First-principles data

When Rb2CaPbF6 (Fm-3m) is calculated with r2SCAN shifted to the HSE06 gap+SOC, the long-wavelength index of refraction is 1.54, the optical permittivity ε_opt is 2.37, the refractive index at 589 nm is 1.56, the constringence is 42, the direct absorption edge (α = 1 μm⁻¹) is 5.73 eV and the calculated excess of the optical onset over the energy gap is 0.00 eV.
When InSb₄Se₇ (No. 164) is calculated with PET-OMat-S (machine-learned potential) (remark: doubtful: it includes the strain energy of another functional's geometry), the ΔE_f is -0.3 eV atom⁻¹.
We ran r2SCAN+rVV10 on non-crystalline Ge₃₁S₃₆Te₃₃ (remark: a learned potential made the glass) and found that its density d is 4.11 g/cc.
We ran DFT (r2SCAN) on Sr₂MgSnO₅ (No. 36) and found that its energy above the convex hull is 108 meV per atom, its cohesive energy of the solid is 5.14 eV atom⁻¹, its ρ_calc is 5.33 g/cc and its formation energy per atom including spin-orbit coupling is -2.605 eV atom⁻¹.
We ran r2SCAN+U on MnAl₂TiO₆ (No. 146) (temp. 300 K) and found that its heat-carrier mean free path (median) is 65 nm, its median heat-carrier speed is 4.8 km/s and its median phonon scattering time for heat-carrying modes is 11 ps.
We ran r2SCAN+U and PBEsol+U on Sr₃Cr₂TiO₉ (No. 5) and found that its ε_s is 75.
When ordered Sn₀.₅Ge₀.₅Te (No. 123) is calculated with SevenNet-l3i5 (machine-learned potential), the shear modulus (VRH average) is 27.75 GPa, the Hill Young's modulus E_H is 69.25 GPa, the elastic constant C11 is 80.96 GPa, the elastic constant C12 is 50.31 GPa, the elastic constant C13 is 3.94 GPa and the elastic constant C33 is 133.8 GPa.
When Hf₃Rh₂Ga₃ (No. 189) is calculated with DFT (r2SCAN), the 5d-projected local density of states at the Fermi level per eV per hafnium atom is 0.56, the 4d-projected local density of states at the Fermi level per eV per rhodium atom is 0.34, the 4s-projected local density of states at the Fermi level per eV per gallium atom is 0.033 and the 4p-projected local density of states at the Fermi level per eV per gallium atom is 0.30.
We ran r2SCAN+SOC on holes in Ag₃TaTe₂Se₂ (No. 35) and found that its highest power factor normalised by the relaxation time at room temperature is 7.0 ×10¹⁰ W/(m K² s), its highest power factor normalised by the relaxation time at 600 K is 21 ×10¹⁰ W/(m K² s) and its highest power factor normalised by the relaxation time at 900 K is 34 ×10¹⁰ W/(m K² s).
When Fe₇Co (No. 229) (double counting: fixed, bands: pbesol, kelvin: 600) is calculated with PBEsol+DMFT at 600 K with a fixed double counting, the magnetic-ion character at the poorer band edge in DMFT, set to 0 if gapless or if a wide band determines the gap is 0.00 %.
When ZrWIr₆ (No. 187) (at the lattice parameters of TaWIr₆) is calculated with DFT (LDA), the mean density of states in a window of roughly ±0.2 eV centred on E_F is 0.422 states/eV per atom.
When Ni2PdSi (Cmcm) is calculated with DFT (r2SCAN), the unscreened Drude plasma frequency ħω_p is 4.80 eV, the lowest of the three principal unscreened plasma energies is 4.44 eV, the energy of the lowest plasmon mode is 18.79 eV, the LSPR quality factor −ε′/ε″ (λ = 633 nm) is 0.27, the absorptance averaged over the solar spectrum in the opaque limit is 39 % and the daylight transmission at 10 nm thickness is 29 %.
We ran r2SCAN+rVV10 shifted to the HSE06 gap on K₃AlBi₂ (No. 72) and found that its calculated excess of the optical onset over the energy gap is 0.26 eV, its direct absorption edge (α = 10 μm⁻¹) is 1.68 eV, its α_direct at λ = 589 nm is 19 per μm and its maximum theoretical PV efficiency for a 0.5-micrometer-thick absorber (direct absorption only) is 22.0 %.
We ran DFT (r2SCAN) on Y₂CoGa (No. 38) and found that its volume dependence of the magnetic moment, ∂ln m/∂ln V is 1.23 and its hydrostatic bulk modulus is 62.5 GPa.
When BaBi₁₅Ti₁₂O₄₈ (No. 1) is calculated with DFT (r2SCAN), the principal component of the electric field gradient at the barium site is -5.97 ×10²¹ V/m², the η_Q(Ba) is 0.54, the magnitude of C_Q(Ba) is 34.1 MHz and the highest-frequency Ba NQR line is 17.8 MHz.
When TaON (C2/m) is calculated with DFT (r2SCAN), the pressure coefficient of the band gap dE_g/dP is 7.4 meV/GPa, the calculated V(dE_g/dV) is -1.78 eV and the hydrostatic bulk modulus is 240 GPa.